First-principles data

V₂CAs in P6₃/mmc, #194
functional: r2SCAN+DMFT at 600 K with a fixed double counting, paramagnetic
paramagnet's gap by DMFT: 0.0 eV
mass enhancement by DMFT: 1.20
electronic heat capacity coefficient γ by DMFT, per formula unit: 7.7 mJ/(mol K²)
largest instantaneous local moment along one axis by DMFT: 1.77 μB
paramagnet's largest lasting local moment along one axis by DMFT: 0.10 μB
lab value: band gap = 0 eV (MAX phase, a metal, no gap), Sommerfeld coefficient = 11.68 mJ/(mol K²) (MAX phase, low-temperature heat capacity)